At the r2SCAN level, MgMnNi2 (Fm-3m) shows a magnetic moment of 4.99 μB/formula unit.
At the r2SCAN level, CoTaV (Imma) shows a magnetic moment of 0.00 μB/formula unit.
At the HSEsol level, InLiP2Se6 (P-31c) shows a magnetic moment of 0.00 μB/formula unit.
At the PBE+U level, K3MnO17Ti7 (Cm) (remark: another spin order may be lower) shows a magnetic moment of 4.00 μB/formula unit.
At the r2SCAN level, Mn2Na3O6Sb (C2/m) shows a magnetic moment of 0.00 μB/formula unit.
According to r2SCAN+U, Mn2TiVO6 (P1) has a magnetic moment of 1.0 μB/formula unit.
According to r2SCAN, F6FeNiTl (C2/c) has a magnetic moment of 0.00 μB/formula unit.
According to r2SCAN+U, LiNi16IrO18 (Cm) has a magnetic moment of 0.00 μB/formula unit.
According to HSEsol, CaCuLuS3 (P2_1/m) has a magnetic moment of 0.00 μB/formula unit.
At the r2SCAN+D4 level, NbCl2F2 (Immm) shows a magnetic moment of 0.00 μB/formula unit.
At the r2SCAN level, AlCa6FeO2 (Fm-3m) (remark: doubtful; another spin order may be lower) shows a magnetic moment of 3.24 μB/formula unit.
At the r2SCAN+U level, CoTiAs2O6 (P21/c) shows a magnetic moment of 0.00 μB/formula unit.
According to r2SCAN+rVV10, AgAuTe (Cmcm) has a magnetic moment of 0.00 μB/formula unit.
According to r2SCAN+rVV10, Tl2FeFCl3 (Immm) (remark: not the ground state) has a magnetic moment of 4.00 μB/formula unit.
According to r2SCAN+rVV10, Li2Mg2S3 (R-3m) has a magnetic moment of 0.00 μB/formula unit.
At the r2SCAN level, Au2S4SnSr (C222_1) shows a magnetic moment of 0.00 μB/formula unit.
At the PBEsol+SOC level, CoCr6MnSn4 (I4mm) (remark: doubtful) shows a magnetic moment of 0.06 μB/formula unit.
According to r2SCAN, BaScAu (P4/nmm) has a magnetic moment of 0.00 μB/formula unit.
According to r2SCAN+rVV10, antifluorite Li2S (Fm-3m) has a magnetic moment of 0.00 μB/formula unit.
At the optB86b-vdW level, CoAgInSe3 (Cm) (remark: not the ground state) shows a magnetic moment of 2.89 μB/formula unit.
At the LDA (VWN) level, PbPtU (P-62m) (remark: another spin order may be lower) shows a magnetic moment of 2.67 μB/formula unit.
At the r2SCAN level, CFeHoMnP (C2/m) (remark: 4f moments left out) shows a magnetic moment of 0.00 μB/formula unit.
At the r2SCAN+rVV10 level, Bi3Cl4GdO4 (Pmm2) shows a magnetic moment of 0.00 μB/formula unit.
At the r2SCANh level, MgB2C2 (Pnnm) shows a magnetic moment of 0.00 μB/formula unit.
According to r2SCAN+rVV10, Ge2SbTe5V (P3m1) (remark: another spin order may be lower) has a magnetic moment of 2.15 μB/formula unit.
At the r2SCAN+rVV10 level, Ge2O6Ti (R3) shows a magnetic moment of 0.00 μB/formula unit.
According to rVV10, Fe2LaSi (R-3m) (remark: other calculations of this phase find no net moment) has a magnetic moment of 2.53 μB/formula unit.
According to r2SCAN+rVV10, GdPb3 (Pm-3m) has a magnetic moment of 0.00 μB/formula unit.
At the PBEsol level, Ag5CaCu (I-4m2) shows a magnetic moment of 0.00 μB/formula unit.
According to r2SCAN+U, Cs2Cu3VF12 (C2/m) has a magnetic moment of 0.00 μB/formula unit.
At the r2SCAN level, Li3O2 (P6_3/mmc) shows a magnetic moment of 0.00 μB/formula unit.
According to r2SCAN, Mn2Ni2RhBi4 (P42/m) has a magnetic moment of 8.98 μB/formula unit.